Calculated properties

With r²SCAN+rVV10, we obtain for rhombohedral rubidium holmium sulfide (RbHoS2) (space group R-3m) (absolute temperature 600 K) a median free path (heat carriers) of 13 nm, a median speed (heat carriers) of 2.0 km/s and a median lifetime (heat carriers) of 6.1 ps.

With HSE06, we obtain for CeTe2Br2 (space group C2/m) a calculated band gap of 0.43 eV.

Calculations on rhombohedral intermetallic SrCa2Pd6Pt3 (space group R-3m) with r²SCAN yield a states at the Fermi level of 0.69 per eV per atom.

With r²SCAN, we obtain for orthorhombic cesium potassium gold oxide (CsK2AuO2) (space group Pnma) a hole mass (along b) of 15 m_e, a hole mass (along a) of 17 m_e and a hole mass (along c) of 20 m_e.

With r²SCAN, we obtain for orthorhombic intermetallic Ni2IrPt3 (space group Cmmm) a net magnetic moment of 0.45 μB per atom.

With r²SCAN, we obtain for the 193Ir Mössbauer spectrum of IrPd3Ge2 (space group Ibam) an isomer shift against Ir metal (Ir) of -0.61 mm/s.

Calculations on Fe3RhPd4 (space group Pmma) with r²SCAN yield a mean Bader basin volume (Fe) of 11.0 Å³, a mean Bader basin volume (Rh) of 15.2 Å³ and a mean Bader basin volume (Pd) of 15.8 Å³.

With PET-MAD-S 1.6 (machine-learned potential), we obtain for Sr3BN3 (space group P4/mmm) a lowest optical phonon at the zone centre (negative if imaginary) of 80.09 cm⁻¹, a mean lattice thermal conductivity at 300 K of 5.687 W/(m K), a lattice thermal conductivity across the c axis at 300 K of 6.747 W/(m K), a lattice thermal conductivity along the c axis at 300 K of 3.566 W/(m K) and a mean lattice thermal conductivity at 300 K with a single isotope of each element of 5.714 W/(m K).

Calculations on rhombohedral yttrium scandium indium oxide (YScIn2O6) (space group R3) with r²SCAN yield an electron density of states mass of 0.40 m_e, an effective density of conduction states at 300 K of 6.3e+18 per cm³, a distance to the next conduction band of 2.26 eV, a hole mass of 3.3 m_e, a hole density of states mass of 14 m_e and an effective density of valence states at 300 K of 1.3e+21 per cm³.

Calculations on CdSiF6 (space group R-3) (+2% biaxial strain in the (10-10) plane, other dimensions held) with PBEsol (remark: without LO-TO splitting) yield a highest zone-center phonon frequency of 685 cm⁻¹.

With r²SCAN, we obtain for Cu2ZrSn2S5 (space group C2/m) a formation energy of -0.77 eV per atom.

With r²SCAN+rVV10 with HSE06 band edges, we obtain for P_Si in tetragonal AlAgSiSe4 (space group I-4) an emission width at 300 K (hole capture at charge 0) of 0.37 eV.